DFT results

formula; symmetry; system; functional; result
BaAu2SiTe3Se; P1, no. 1; +1.6% uniaxial deformation along [100]; DFT-r2SCAN; lowest optical phonon at the zone centre (negative if imaginary) 17.99 cm⁻¹
NaMgAsO4; I-4; at 5 GPa; HSE06+BSE; "binding energy of the lowest direct exciton 1.739 eV; energy of the lowest bright exciton 5.423 eV; refractive index at 589 nm with excitons 1.660"
Sr2PdBr; P21/m, no. 11; -; r2SCAN+rVV10; states at the Fermi level 0.39 per eV per atom
LiSrSeI; R-3m; -; r2SCAN+rVV10; energy of formation -1.82 eV per atom